First-principles data

Formula	Symmetry	System	Functional	Result
YIr2Al3	P6/mmm, No. 191	-	r2SCAN meta-GGA	energy above hull 87 meV/atom; cohesive energy 5.76 eV/atom; states at Fermi level 0.39 per eV per atom; unenhanced Sommerfeld coefficient 5.58 mJ/(mol K²); density 8.99 g/cm³; formation energy with spin-orbit coupling -0.893 eV/atom
Sc3WO6	R-3, No. 148	-	harmonic phonons (r²SCAN+U, with PBEsol+U's Born charges)	ratio of the lowest phonon gap's upper edge to its lower (1 if there is no gap) by r2SCAN+U 1; zero-point energy by r2SCAN+U 66.9 meV per atom; vibrational entropy at 298 K by r2SCAN+U 176 J/(mol K); harmonic heat capacity at 298 K by r2SCAN+U 191 J/(mol K)
Ca2AuSn3	Fmmm, No. 69	-	r2SCAN meta-GGA	energy above hull 115 meV/atom; cohesive energy 3.46 eV/atom; states at Fermi level 0.31 per eV per atom; unenhanced Sommerfeld coefficient 4.44 mJ/(mol K²); density 6.26 g/cm³; formation energy with spin-orbit coupling -0.568 eV/atom
Zr2TiPd4As4	Pm, No. 6	-	r2SCAN meta-GGA	energy above hull 0.0 meV/atom; cohesive energy 4.87 eV/atom; states at Fermi level 0.12 per eV per atom; unenhanced Sommerfeld coefficient 3.0 mJ/(mol K²); density 8.18 g/cm³
MnCo5P	P4/mmm	-	PBEsol+DMFT	electronic heat capacity coefficient γ 50.323 mJ/(mol K²)
HfTi2O	-	slab model of the (100) surface, ≈9-Å-thick layer with the outermost Ti substituted by Mo, indices in the ordered crystal's lattice basis	PBEsol+DMFT	electronic heat capacity coefficient γ 7.524 mJ/(mol K²)
Cu2In2SeS3	C2, No. 5	-	r²SCAN, harmonic, at constant volume	harmonic heat capacity at 298 K by r2SCAN 184.8 J/(mol K)
ZrNbCN	Pmma, No. 51	under biaxial strain of +1% in the (001) plane	PBEsol+DMFT	electronic heat capacity coefficient γ 1.860 mJ/(mol K²)
Y6PdTe5	C2/m, No. 12	-	r²SCAN+rVV10	energy above hull 0.0 meV/atom; cohesive energy 5.06 eV/atom; states at Fermi level 0.32 per eV per atom; unenhanced Sommerfeld coefficient 9.1 mJ/(mol K²); density 6.16 g/cm³; formation energy with spin-orbit coupling -1.467 eV/atom
Ti3TaN	Pm-3m, No. 221	-	PBEsol+DMFT	electronic heat capacity coefficient γ 7.325 mJ/(mol K²)
La3Ru2Ge4	C2/m	-	r2SCAN meta-GGA	energy above hull 43 meV/atom; cohesive energy 5.22 eV/atom; states at Fermi level 0.54 per eV per atom; unenhanced Sommerfeld coefficient 11.43 mJ/(mol K²); density 7.49 g/cm³
2H delafossite AuAlO2	-	-	r2SCAN meta-GGA	isochoric heat capacity (50 K) 13.2 J/(mol K); isochoric heat capacity (100 K) 28.4 J/(mol K); isochoric heat capacity (200 K) 56.0 J/(mol K); isochoric heat capacity (298 K) 73.6 J/(mol K); isochoric heat capacity (600 K) 91.6 J/(mol K); isochoric heat capacity (1000 K) 96.8 J/(mol K)
La4Ru2In5	P2/m, No. 10	-	r2SCAN meta-GGA	energy above hull 114 meV/atom; cohesive energy 4.13 eV/atom; states at Fermi level 0.67 per eV per atom; unenhanced Sommerfeld coefficient 17.3 mJ/(mol K²); density 7.37 g/cm³
Ni5SbTe2	I4/mmm, No. 139	-	r²SCAN+rVV10	energy above hull 0.0 meV/atom; cohesive energy 4.24 eV/atom; states at Fermi level 0.63 per eV per atom; unenhanced Sommerfeld coefficient 12.00 mJ/(mol K²); density 8.24 g/cm³; formation energy with spin-orbit coupling -0.187 eV/atom
NiTe	R-3m	-2% uniaxial strain along [1-100]	PBEsol+DMFT	electronic heat capacity coefficient γ 3.976 mJ/(mol K²)
Sr11Ir4O24	I41/a, No. 88	-	r2SCAN meta-GGA	vibrational entropy (50 K) 94 J/(mol K); vibrational entropy (100 K) 292 J/(mol K); vibrational entropy (200 K) 663 J/(mol K); vibrational entropy (298 K) 959 J/(mol K); vibrational entropy (600 K) 1564 J/(mol K); vibrational entropy (1000 K) 2044 J/(mol K)
MnFeB2	Amm2, No. 38	-	PBEsol+DMFT	electronic heat capacity coefficient γ 67.56 mJ/(mol K²)
NbCoNiPt	Pmmm, No. 47	-	r2SCAN meta-GGA	energy above hull 82 meV/atom; cohesive energy 5.70 eV/atom; states at Fermi level 0.31 per eV per atom; unenhanced Sommerfeld coefficient 2.88 mJ/(mol K²); density 12.67 g/cm³; formation energy with spin-orbit coupling -0.332 eV/atom
La2Pd2Au3	C2/m	-0.75% biaxial strain in the (010) plane	PBEsol+DMFT	electronic heat capacity coefficient γ 6.853 mJ/(mol K²)
KEuZnS3	Cmcm, No. 63	-	r²SCAN+rVV10	energy above hull 49 meV/atom; cohesive energy 3.92 eV/atom; states at Fermi level 0.41 per eV per atom; unenhanced Sommerfeld coefficient 5.88 mJ/(mol K²); density 3.92 g/cm³
B2 RhIn	-	under biaxial strain of -0.5% in the (110) plane	PBEsol+DMFT	electronic heat capacity coefficient γ 4.218 mJ/(mol K²)
Ti2Fe2Ir2ZnSi	P4mm, No. 99	-	r²SCAN, harmonic	vibrational entropy at 298 K by r2SCAN 204.0 J/(mol K); highest phonon at Γ without the LO shift by r2SCAN 416 cm⁻¹; most imaginary phonon (negative, or 0 if there is none) by r2SCAN 0 cm⁻¹; lowest optical phonon at Γ (negative if imaginary) by r2SCAN 146 cm⁻¹; mean phonon frequency by r2SCAN 231 cm⁻¹; zero-point energy by r2SCAN 42.9 meV per atom
AgNiGaF6	P-31c	-	r²SCAN+U	isochoric heat capacity (50 K) 45.0 J/(mol K); isochoric heat capacity (100 K) 95.4 J/(mol K); isochoric heat capacity (200 K) 161.1 J/(mol K); isochoric heat capacity (298 K) 189.9 J/(mol K); isochoric heat capacity (600 K) 215.1 J/(mol K); isochoric heat capacity (1000 K) 220.5 J/(mol K)
NiRh14Zn	Amm2	-	r2SCAN meta-GGA	energy above hull 41 meV/atom; cohesive energy 5.16 eV/atom; states at Fermi level 1.24 per eV per atom; unenhanced Sommerfeld coefficient 46.7 mJ/(mol K²); density 11.98 g/cm³